DFT results

GGA-PBEsol run on Pt₂NiGe (Fmmm) finished: unit cell volume (Z = 8) = 437.6 Å³, volume per atom = 13.67 Å³
GGA-PBEsol run on Ba₃B₆Ge₂O₁₆ (P1̄) finished: unit cell volume = 320.1 Å³, number of formula units Z = 1, volume per atom = 11.85 Å³
GGA-PBE run on Lu2Ni3Ge5 (Ibam) finished: unit cell volume = 651.6 Å³, number of atoms in the cell = 40
rSCAN run on ScB₃N₄ (P4̄3m) finished: unit cell volume = 62.28 Å³, number of atoms in the cell = 8
GGA-PBE run on Mg2Fe5GeC2 (P4/mbm) finished: unit cell volume (Z = 2) = 214.4 Å³
MACE-MPA-0 (machine-learned potential) run on CaZrSiGeO₇ (P1) finished: unit cell volume = 148.0 Å³, number of atoms in the cell = 11
GGA-PBEsol run on SrNiSn (C2/m) finished: unit cell volume (12 atoms) = 289.0 Å³
r²SCAN run on CrZnSbTe (R3m) finished: unit cell volume (hexagonal axes) = 299.2 Å³, number of formula units Z = 3
r²SCAN+U run on CsK₂FeO₄ (Fmm2) finished: unit cell volume = 616.6 Å³, number of atoms in the cell = 32
r²SCAN+rVV10 run on C₁₁H₁₇NO₃ (P1) finished: unit cell volume = 265.6 Å³, number of atoms in the cell = 32
vdW-DF2 run on Nb₂MoTe₆ (C2/m) finished: unit cell volume = 556.0 Å³, number of formula units Z = 2
r²SCAN run on ordered InP₀.₅Sb₀.₅ (P4̄m2) finished: unit cell volume = 97.28 Å³, number of atoms in the cell = 4, volume per atom = 24.32 Å³
PET-MAD-S 1.6 (machine-learned potential) run on HfMoP₂ (Imm2) finished: unit cell volume (Z = 2) = 128.0 Å³
r²SCAN run on KGdF4 (Pnma) finished: unit cell volume = 344.6 Å³, number of atoms in the cell = 24
r²SCAN run on monoclinic InGaO₃ finished: unit cell volume = 246.8 Å³, number of atoms in the cell = 20, volume per atom = 12.34 Å³
r²SCAN run on LaAuSeSO₈ (P3m1) finished: unit cell volume (12 atoms) = 191.7 Å³, volume per atom = 15.98 Å³
r²SCAN+D4 run on Cu₃Si₂Te₂O₁₃ (P2/m) finished: unit cell volume (Z = 1) = 330.2 Å³
r²SCAN+U run on Bi₂VO₅ (Ama2) finished: unit cell volume (96 atoms) = 1346 Å³
SevenNet-l3i5 (machine-learned potential) run on CdO (Fm-3m) finished: unit cell volume (Z = 4) = 109.7 Å³
revTPSS run on B2 TmAu finished: unit cell volume = 43.06 Å³, number of formula units Z = 1
r²SCAN+D3(BJ) run on Xe (Im-3m) finished: unit cell volume (2 atoms) = 125.4 Å³
r²SCAN+rVV10 run on HfPtS₂Se₂ (P2/m) finished: unit cell volume (6 atoms) = 134.3 Å³
GGA-PBE run on HfZr₂Se₆ (I4/mmm) finished: unit cell volume = 428.2 Å³, number of formula units Z = 2, volume per atom = 23.79 Å³
r²SCAN run on Sc₃C₂ (P3̄m1) finished: unit cell volume (Z = 1) = 83.23 Å³, volume per atom = 16.65 Å³